## Cu(111) bonded to polar orthorhombic hafnia-type HfO2(210)
r2SCAN+rVV10 with HSE06 band edges results
Schottky barrier to the conduction band: 2.65 eV

## CsRu(PO4)2 in R-3
r2SCAN results
CBM effective mass: 2.60 m₀

## orthorhombic Ag2PaF8 in #42
r2SCAN results
saturation magnetisation μ_0M_s: 0.070 T
spin polarization at EF: -100 %

## trigonal FrAg3S2 in #164
r2SCAN+SOC results
formation energy per atom: -0.53 eV per atom

## tetragonal Hf24Si7CO64 in #111
r2SCAN results
magnetization M: 0.00 μB per atom

## P-3m1 TiS2(0001) covered by Pnnm CuSe2(010)
r2SCAN+rVV10 with HSE06 band edges results
remark: this method failed a lab check: a barrier's change between two metals on one substrate
Schottky barrier to the conduction band: 0.311 eV
Schottky barrier to the valence band: 0.304 eV

## tetragonal YSc2Ge in #86
r2SCAN results
volume: 23.9 Å³/atom

## triclinic Na4PbO4 (sodium orthoplumbate) in #2, interstitial O
r2SCAN with HSE06 band edges results
E(+/0) - E_VBM: 1.33 eV
donor ionization energy (+/0): 1.48 eV
acceptor ionization energy (0/-): 1.93 eV
E_CBM - E(0/-): 0.89 eV

## tetragonal Nb3MoRu2 in #123
SevenNet-0 (machine-learned potential) results
second-order elastic constant C44: 38.88 GPa
Poisson's ratio νH in the Hill approximation: 0.436
longitudinal sound velocity vl (polycrystalline): 4.878 km/s
shear sound speed (polycrystalline): 1.648 km/s
θD from elastic constants: 219.2 K

## Ge7C3 in Imm2
r2SCAN results
lowest zone-center optical phonon frequency (negative if imaginary): 65.88 cm-1

## monoclinic Ba2SrCaS4 in #10
r2SCAN+rVV10 results
∂Eg/∂p: -39.6 meV/GPa
calculated V(dE_g/dV): 2.04 eV
calculated direct-gap volume deformation potential aV: 2.00 eV
K: 51.5 GPa

## monoclinic Cs2Na2ThSe4 in #12
r2SCAN+rVV10 shifted to the HSE06 gap results
n(589 nm) at 11° from c: 2.21
index of refraction at 31° to the a-axis for a wavelength of 589 nm: 2.31
refractive index along the b axis at 589 nm: 2.33